First-principles data

| crystal | symmetry | case | method | result |
|---|---|---|---|---|
| rhombohedral SrBi2HfO6 (strontium bismuth hafnium oxide) | R3 | at 6 GPa | hybrid DFT (HSE06) | lowest zone-center optical phonon frequency (negative if imaginary) 81.85 cm^-1 |
| monoclinic Bi2FO4Tl | C2/m | - | DFT (r2SCAN) | lowest zone-center optical phonon frequency (negative if imaginary) 50.76 cm^-1; relative permittivity εr (electronic contribution, averaged over directions) 5.912; directionally averaged long-wavelength refractive index 2.432 |
| monoclinic Sc2InGaN4 (scandium indium gallium nitride) | Pm | - | PBE0 | lowest zone-center optical phonon frequency (negative if imaginary) 111.3 cm^-1 |
| orthorhombic AlNO2Zn2 | Cmc21 | - | DFT (r2SCAN) | lowest zone-center optical phonon frequency (negative if imaginary) 116.6 cm^-1; relative permittivity εr (electronic contribution, averaged over directions) 4.125; directionally averaged long-wavelength refractive index 2.031 |
| B2 RuSi | - | +1.12% shear strain between [110] and [001] | hybrid DFT (HSE06) | lowest zone-center optical phonon frequency (negative if imaginary) 214.6 cm^-1 |
| rhombohedral ordered Sn0.25Ge0.75 | R-3m | - | DFT (r2SCAN) | lowest zone-center optical phonon frequency (negative if imaginary) 40.47 cm^-1 |
| cubic Ti3SnC (titanium tin carbide) | Pm-3m | - | PET-OMat-S (machine-learned potential) | lowest zone-center optical phonon frequency (negative if imaginary) 161.9 cm^-1 |
| orthorhombic In4NP3 | Amm2 | - | DFT (r2SCAN) | lowest zone-center optical phonon frequency (negative if imaginary) 50.98 cm^-1 |
| tetragonal AgKPo | P4/nmm | - | DFT (r2SCAN) | lowest zone-center optical phonon frequency (negative if imaginary) 10.68 cm^-1 |
| In3Al2P3As2 | Imm2 | -2% biaxial strain in the (001) plane | PET-MAD-S 1.6 (machine-learned potential) | lowest zone-center optical phonon frequency (negative if imaginary) 46.68 cm^-1 |
| hexagonal TiSe2 (titanium selenide) | P63mc | -1.6% biaxial strain in the (0001) plane | HSE06+D3(BJ) | lowest zone-center optical phonon frequency (negative if imaginary) 30.62 cm^-1 |
| tetragonal intermetallic Ti4TaCu3 | P4/mmm | - | DFT (PBEsol) | lowest zone-center optical phonon frequency (negative if imaginary) 58.99 cm^-1 |
| monoclinic HgSn2ZnS4 (mercury tin zinc sulfide) | C2/m | - | DFT (PBEsol) | lowest zone-center optical phonon frequency (negative if imaginary) -76.36 cm^-1 |
| trigonal SrZnO2 (strontium zinc oxide) | P3121 | - | DFT (r2SCAN) | lowest zone-center optical phonon frequency (negative if imaginary) 47.00 cm^-1 |
| tetragonal InGa2AlAs4 (indium gallium aluminum arsenide) | P-42m | - | DFT (r2SCAN) | lowest zone-center optical phonon frequency (negative if imaginary) 66.26 cm^-1 |
| tetragonal BrSbSr2 | P4/mmm | - | DFT (PBEsol) | lowest zone-center optical phonon frequency (negative if imaginary) 44.83 cm^-1 |
| monoclinic intermetallic TaNbPt2Pd8 | C2/m | +3% uniaxial strain along [100] | DFT (r2SCAN) | lowest zone-center optical phonon frequency (negative if imaginary) 49.90 cm^-1 |
| tetragonal LiCd2AlSe4 (lithium cadmium aluminum selenide) | I-4 | - | SevenNet-l3i5 (machine-learned potential) | lowest zone-center optical phonon frequency (negative if imaginary) 48.90 cm^-1 |
| Sc2SiGe | Amm2 | +3.38% shear strain between [010] and [001] | hybrid DFT (HSE06) | lowest zone-center optical phonon frequency (negative if imaginary) 151.8 cm^-1 |
| GaAl2P3 | Immm | - | DFT-LDA | lowest zone-center optical phonon frequency (negative if imaginary) 100.8 cm^-1 |
| Sc4AlGa3 | Cm | at 5 GPa | DFT (r2SCAN) | lowest zone-center optical phonon frequency (negative if imaginary) 24.53 cm^-1 |
| triclinic AsInSSe3 | P1 | - | DFT (PBEsol) | lowest zone-center optical phonon frequency (negative if imaginary) 41.84 cm^-1 |
| ZrSiP2 | Pm | - | PET-OMAD-S (machine-learned potential) | lowest zone-center optical phonon frequency (negative if imaginary) 154.5 cm^-1 |
| rhombohedral BaBiO3 | - | - | PET-OMat-S (machine-learned potential) | lowest zone-center optical phonon frequency (negative if imaginary) 10.45 cm^-1 |
| hexagonal Ti2AlN (titanium aluminum nitride) | P63/mmc | +1% biaxial strain in the (0001) plane | hybrid DFT (HSE06) | lowest zone-center optical phonon frequency (negative if imaginary) 110.3 cm^-1 |
| tetragonal intermetallic TiAgAl5 | P4/mmm | - | EAM (force field) | lowest zone-center optical phonon frequency (negative if imaginary) 92.02 cm^-1 |
| monoclinic Bi3GaSe3Te3 | Pm | - | r²SCAN+rVV10 | lowest zone-center optical phonon frequency (negative if imaginary) -72.40 cm^-1 |
| tetragonal ordered Ge0.25Si0.75 | I-42d | +3% uniaxial strain along [100] | GFN1-xTB (tight binding) | lowest zone-center optical phonon frequency (negative if imaginary) 95.51 cm^-1 |
| rhombohedral ordered Hg0.4Zn0.6Se | R3m | - | DFT (r2SCAN) | lowest zone-center optical phonon frequency (negative if imaginary) 16.12 cm^-1 |
| rhombohedral CaSeTe3Zn3 | R3m | at 6 GPa | DFT (PBEsol) | lowest zone-center optical phonon frequency (negative if imaginary) -25.56 cm^-1; relative permittivity εr (electronic contribution, averaged over directions) 7.493; directionally averaged long-wavelength refractive index 2.737; birefringence Δn (ne − no) -0.152 |
| tetragonal intermetallic WIr8 | I4/mmm | - | PET-OMat-S (machine-learned potential) | lowest zone-center optical phonon frequency (negative if imaginary) 100.3 cm^-1 |
| SrCaNI | R3m | - | PET-OMat-S (machine-learned potential) | lowest zone-center optical phonon frequency (negative if imaginary) 65.31 cm^-1 |